Simulation summary

Calculations on CaCoNiGe2 (I-4m2) with MGGAC yield a D(E) averaged from about 0.2 eV below to about 0.2 eV above EF of 0.458 states/eV per atom, an electron spin polarization in an energy window around EF of 11.37 % and a maximum site-projected spin moment of 1.201 Bohr magnetons.
Calculations on Fd-3m ZnCr2O4(100) on I4mm BaSrTi2O6(110) [perovskite (100)] with r2SCAN+rVV10 with HSE06 band edges yield a valence-band offset (film minus the substrate) of 0.55 eV and a conduction-band offset (film minus the substrate) of 1.50 eV.
Calculations on EuAlTaO5 (No. 15) with r2SCAN yield an atomic volume of 13 Å³ per atom.
With a dielectric-dependent hybrid+SOC, we obtain for KNbO3/K0.5Ag0.5TaO3 on SrTiO3(001) a valence-band offset (first layer minus the second layer) of -0.282 eV, a computed band gap Eg of the first layer of 2.983 eV and a computed band gap Eg of the second layer of 3.496 eV.
With r2SCAN, we obtain for Au8Al2Si (Immm) an imaginary dielectric function ε2 (interband only) at 3 eV of 10 and an imaginary dielectric function ε2 (interband only) at 5 eV of 4.6.
Calculations on magnesium pyrovanadate (No. 12) with r2SCAN yield a high-frequency dielectric constant of 4.05, an ionic contribution to the dielectric constant of 36.4, an index of refraction (n) of 2.01, a refractive index anisotropy (Δn) of 0.241, a normal-incidence reflectance below the band gap of 0.113 and an electronic polarizability of 16.0 Å³ per formula unit.
With HSE06+SOC, we obtain for monoclinic RhBi2 an undoped thermopower S at 300 K with relaxation time inversely proportional to the DOS of -35 uV/K, an undoped thermopower S at 600 K with relaxation time inversely proportional to the DOS of -29 uV/K and an undoped thermopower S at 900 K with relaxation time inversely proportional to the DOS of -27 uV/K.
With r2SCAN with HSE06 band edges, we obtain for Ni_Zr in MgZrN2 (No. 141) (remark: further charges may be stable) a (0/-1) defect level above the top of the valence band of 0.82 eV, a (0/-1) defect level below the bottom of the conduction band of 0.78 eV, a (-1/-2) defect level above the top of the valence band of 0.93 eV and a (-1/-2) defect level below the bottom of the conduction band of 0.66 eV.